Simulation summary

* rubidium sodium chromium oxide RbNaCrO₄ (space group I4̄, no. 82): r²SCAN conventional cell volume 259.4 Å³, number of formula units Z 2
* intermetallic NiPd₃Au₂ (space group Cmmm, no. 65): r²SCAN conventional cell volume 364.3 Å³, number of formula units Z 4
* lanthanum vanadium oxide LaVO₄ (space group I4₁/a, no. 88): CAM-B3LYP conventional cell volume (24 atoms) 324.3 Å³
* defect chalcopyrite CdGa2Se4 (space group I-4): revPBE conventional cell volume 397.7 Å³, number of formula units Z 2, volume per atom 28.41 Å³
* tin lead selenide SnPbSe₂ (space group P4/mmm, no. 123): PET-OMAD-S (machine-learned potential) conventional cell volume (4 atoms) 109.7 Å³
* intermetallic TiNb (space group Cmmm, no. 65): PBE conventional cell volume 70.10 Å³, number of formula units Z 2, volume per atom 17.52 Å³
* CdHgSSe (space group R3m, no. 160): r²SCAN conventional cell volume (hexagonal axes) 330.0 Å³, number of formula units Z 3
* tantalum platinum silicide TaPtSi₄ (space group Amm2, no. 38): PBEsol conventional cell volume (12 atoms) 172.5 Å³
* Ga3AlO6 (space group Cm): r²SCAN conventional cell volume (20 atoms) 203.4 Å³
* calcium cadmium cobalt oxide CaCdCo₄O₈ (space group F4̄3m, no. 216): CHGNet 0.3.0 (machine-learned potential) conventional cell volume (Z = 4) 618.4 Å³, volume per atom 11.04 Å³
* ordered Cd₀.₂Mg₀.₈S (space group P3m1, no. 156): PBEsol conventional cell volume 459.4 Å³, number of atoms in the cell 20
* intermetallic Sc₂Zn₂Sn (space group Cmmm, no. 65): PET-OMat-S (machine-learned potential) conventional cell volume (Z = 2) 195.1 Å³
* sodium samarium oxide NaSmO₂ (space group Fd3̄m, no. 227): HSE06 conventional cell volume 954.2 Å³, number of atoms in the cell 64
* ClFeNiSb (space group P3m1, no. 156): PET-OMat-S (machine-learned potential) conventional cell volume 71.81 Å³, number of formula units Z 1, volume per atom 17.95 Å³
* zinc sulfide ZnS (space group P4₂/mnm, no. 136): r2SCAN+D3(BJ)-ATM conventional cell volume (8 atoms) 162.6 Å³
* zinc cobalt copper oxide Zn₂Co₂CuO₅ (space group Amm2, no. 38): r²SCAN conventional cell volume (Z = 2) 203.7 Å³
* cerium thulium oxide CeTm₂O₄ (space group C2/m, no. 12): r2SCAN+U conventional cell volume (28 atoms) 428.1 Å³, volume per atom 15.29 Å³
* hafnium titanium niobium nitride Hf₂TiNbN₄ (space group Pmmm, no. 47): MACE-MPA-0 (machine-learned potential) conventional cell volume 88.35 Å³, number of atoms in the cell 8
* intermetallic Au₃Ag₂ (space group C2/m, no. 12): WC conventional cell volume 171.7 Å³, number of formula units Z 2
* intermetallic TiTaAl₆ (space group P4/mmm, no. 123): PET-MAD-S 1.6 (machine-learned potential) conventional cell volume 124.9 Å³, number of atoms in the cell 8
* vanadium boride V₈B (space group Cmcm, no. 63): r²SCAN conventional cell volume (36 atoms) 450.0 Å³
* intermetallic Ta₁₀AgAu (space group C2/m, no. 12): r²SCAN conventional cell volume (Z = 2) 427.1 Å³
* ordered Zr₀.₅Ti₀.₅O₂ (space group P2₁, no. 4): SevenNet-l3i5 (machine-learned potential) conventional cell volume (12 atoms) 132.8 Å³
* CuAl3Sb2Te2 (space group P-4m2): rev-vdW-DF2 conventional cell volume 234.1 Å³, number of atoms in the cell 8, volume per atom 29.26 Å³
* Al₂SSe₂ (space group Imm2, no. 44): PET-OMat-S (machine-learned potential) conventional cell volume (Z = 2) 252.1 Å³, volume per atom 25.21 Å³
* Pb7S2SeTe4 (space group R3m): r²SCAN conventional cell volume (hexagonal axes, Z = 3) 1326 Å³, volume per atom 31.56 Å³
* zirconium tantalum carbide ZrTa₂C₃ (space group Immm, no. 71): PBE conventional cell volume 141.0 Å³, number of formula units Z 2
* cubic diamond (C): PBE+D3(BJ) conventional cell volume 45.05 Å³, number of atoms in the cell 8, volume per atom 5.631 Å³
* intermetallic TiCo₂Ni (space group P4/mmm, no. 123): PBEsol conventional cell volume (4 atoms) 44.58 Å³, volume per atom 11.14 Å³
* intermetallic CaPt₂Al (space group R3̄m, no. 166): PBE conventional cell volume (hexagonal axes) 662.4 Å³, number of atoms in the cell 36, volume per atom 18.40 Å³
* intermetallic ZrZnCuIn (space group F4̄3m, no. 216): PET-MAD-S 1.6 (machine-learned potential) conventional cell volume (16 atoms) 272.0 Å³
* rubidium potassium zinc germanide RbKZnGe (space group Amm2, no. 38): PBEsol conventional cell volume (16 atoms) 511.5 Å³